DFT results

Crystal, Space group, Method, Remark, Result
Zn₁₁Fe₆Ti₆O₃₂, No. 12, r²SCAN+U, -, conventional cell volume 1199 Å³; number of formula units Z 2
ordered GaP₀.₂Sb₀.₈, No. 44, PET-OMat-S+D3(BJ) (machine-learned potential), -, conventional cell volume 537.0 Å³; number of atoms in the cell 20
C₁₈H₄Cl₄As₄S₄, No. 2, HSE06+D3, -, cell volume V 571.9 Å³; number of formula units Z 1; volume per atom 16.82 Å³
RbAgF₂, No. 166, HSE06, -, "cell volume (hexagonal axes, Z = 3) 315.8 Å³; volume per atom 26.32 Å³"
Zr₃GeO₈, No. 47, r2SCAN, -, unit cell volume (12 atoms) 145.1 Å³
wurtzite GaP, No. 186, PBE, -, cell volume 85.20 Å³; number of formula units Z 2
Ir₃S₂, No. 155, PET-OMAD-S (machine-learned potential), -, unit cell volume (hexagonal axes) 235.5 Å³; number of atoms in the cell 15; volume per atom 15.70 Å³
Co6HfGe4, P-6m2, HSE06, -, conventional cell volume 136.9 Å³; number of atoms in the cell 11; volume per atom 12.45 Å³
ZnSnGe2O4, Cm, rev-vdW-DF2, -, cell volume 220.2 Å³; number of formula units Z 2
HgO, I4/mmm, r2SCAN, -, unit-cell volume (4 atoms) 57.36 Å³
Hf2ZrCoCu2Al3, Amm2, r2SCAN, -, unit-cell volume (18 atoms) 286.7 Å³
TiVO4, Imm2, vdW-DF, -, unit cell volume (Z = 2) 140.9 Å³
tetragonal SiS₂, -, r²SCAN+rVV10, -, volume of the conventional unit cell 260.3 Å³; number of formula units Z 4
ordered MgSb₀.₂₅As₁.₇₅, No. 1, r2SCAN, -, volume of the unit cell 334.4 Å³; number of atoms in the cell 12
ScNbInC, P-6m2, PET-OMat-S (machine-learned potential), -, cell volume V 136.8 Å³; number of formula units Z 2
NbAsSe, No. 71, PET-OMat-S (machine-learned potential), -, volume of the unit cell (12 atoms) 229.0 Å³
VSiC2, P3m1, r2SCAN, -, cell volume V 86.93 Å³; number of atoms in the cell 8
CuAu₄Sn, No. 47, r2SCAN, -, unit-cell volume (6 atoms) 107.3 Å³; volume per atom 17.89 Å³
Ga₄O₅F₂, No. 12, rev-vdW-DF2, -, unit cell volume 497.2 Å³; number of formula units Z 4; volume per atom 11.30 Å³
body-centered tetragonal In, -, PET-OMAD-S (machine-learned potential), doubtful: it relaxed to a cell whose proportions differ from the given one's by over 8%, unit cell volume (2 atoms) 51.19 Å³
W3Ir2Ni, Amm2, r2SCAN, -, volume of the unit cell 173.5 Å³; number of atoms in the cell 12
Ba₂Ca₃Zn₂, No. 65, r2SCAN, -, unit cell volume (Z = 2) 520.8 Å³
Ni₂GeO₄F₂, No. 62, CHGNet 0.3.0 (machine-learned potential), -, volume of the unit cell (36 atoms) 399.3 Å³
B33 HfPt, No. 63, r2SCAN, -, unit cell volume 148.5 Å³; number of formula units Z 4